DFT results

Mn(PF6)F (Imma) was studied in r2SCAN+U, where its unit cell volume (36 atoms) equals 500.8 Å³ and its volume per atom equals 13.91 Å³.
Within r2SCAN meta-GGA, LiMg5Sn5VN12 (Pc) is found to have a unit cell volume (Z = 2) of 646.1 Å³ and a volume per atom of 13.46 Å³.
Na6Mn2C2AsPO14 (Pm) was studied in DFT (PBEsol), where its conventional cell volume equals 319.2 Å³ and its number of atoms in the cell equals 26.
Within DFT (PBEsol), CaLu2AlO (P4/mmm) is found to have a cell volume (5 atoms) of 97.66 Å³.
Within r2SCAN meta-GGA, Fe7Al3 (R-3m) is found to have a unit cell volume (hexagonal axes) of 366.0 Å³ and a number of atoms in the cell of 30.
Within WC, rutile HfO2 is found to have a cell volume (Z = 2) of 74.32 Å³.
CdHfF6 (Fm-3m) was studied in PET-OMAD-S+D3(BJ) (machine-learned potential), where its cell volume equals 590.4 Å³ and its number of atoms in the cell equals 32.
AuCu3-type LaPd3 was studied in MACE-MPA-0 (machine-learned potential), where its conventional cell volume equals 76.81 Å³, its number of formula units Z equals 1 and its volume per atom equals 19.20 Å³.
BaMg2O3 (Immm) was studied in HSE06 hybrid DFT, where its volume of the conventional unit cell (Z = 2) equals 158.0 Å³.
Ti3Pt2Ni (P21/m) was studied in HSE06 hybrid DFT (remark: doubtful: it relaxed to a cell whose proportions differ from the given one's by over 8%), where its volume of the conventional unit cell equals 181.7 Å³ and its number of formula units Z equals 2.
Within HSE06 hybrid DFT, B11 TiAg is found to have a volume of the conventional unit cell (4 atoms) of 69.24 Å³ and a volume per atom of 17.31 Å³.
Al4PAsSb2 (R3m) was studied in r2SCAN meta-GGA, where its conventional cell volume (hexagonal axes) equals 610.2 Å³ and its number of formula units Z equals 3.
Bi4GeTe7 (P-3m1) was studied in SCAN, where its cell volume V equals 403.3 Å³ and its number of formula units Z equals 1.
Within r2SCAN meta-GGA, Zr6InSb2 (P-62m) is found to have a unit-cell volume (Z = 1) of 206.5 Å³.
Within HSE06 hybrid DFT, AgSn3 (R-3m) is found to have a unit cell volume (hexagonal axes) of 310.1 Å³ and a number of atoms in the cell of 12.
SrNiMnN2 (Pmmn) was studied in r2SCAN meta-GGA, where its unit-cell volume equals 155.8 Å³ and its number of formula units Z equals 2.